First-principles data

We ran HISS on GeSi2C2Sn (I-4m2) and found that its cell volume (12 atoms) is 181.2 Å³ and its volume per atom is 15.10 Å³.
We ran r2SCAN+rVV10 on rhombohedral Hg4Te5Zn (R3m) and found that its unit-cell volume (hexagonal axes) is 1001 Å³ and its number of formula units Z is 3.
We ran SevenNet-0 (machine-learned potential) on rhombohedral CoS6Ti3 (R-3) and found that its volume of the unit cell (hexagonal axes, Z = 3) is 497.8 Å³.
We ran GGA-PBE on AgBa2BiO6 (R-3) and found that its volume of the unit cell (hexagonal axes, Z = 3) is 465.6 Å³.